Calculated properties

## NaEuCr2O8 (I-4)
r2SCAN results
unit-cell volume: 295.7 Å³
number of atoms in the cell: 24

## Rh3Li5O8 (R-3m, rhombohedral)
r2SCAN results
unit-cell volume (hexagonal axes, 48 atoms): 434.9 Å³

## MnPdPtNi (Pmmm)
PET-OMat-S (machine-learned potential) results
volume of the conventional unit cell: 55.51 Å³
number of formula units Z: 1
volume per atom: 13.88 Å³

## VNbC (P3m1, trigonal)
r2SCAN results
volume of the unit cell (3 atoms): 37.50 Å³

## VCo2Ge (Fm-3m, cubic)
r2SCAN results
cell volume: 187.5 Å³
number of formula units Z: 4
volume per atom: 11.72 Å³

## Cs2RbScF6 (Fm-3m)
r2SCAN results
unit cell volume (Z = 4): 823.2 Å³
volume per atom: 20.58 Å³

## Co4Sr10N9 (P4/n, tetragonal)
r2SCAN results
cell volume V: 930.6 Å³
number of formula units Z: 2

## InBiSe2 (R3m, rhombohedral)
r2SCAN results
volume of the conventional unit cell (hexagonal axes, Z = 3): 364.0 Å³

## zincblende indium antimonide
LDA results
unit-cell volume: 269.7 Å³
number of atoms in the cell: 8

## DyCuPb (P42/mmc)
r2SCAN results
volume of the conventional unit cell: 153.2 Å³
number of atoms in the cell: 6

## Lu2PCl2Br (P2/m, monoclinic)
PBE+D3(BJ) results
unit cell volume (12 atoms): 363.0 Å³
volume per atom: 30.25 Å³

## rocksalt ytterbium monosulfide (Fm-3m, cubic)
vdW-DF2 results
unit cell volume (8 atoms): 189.9 Å³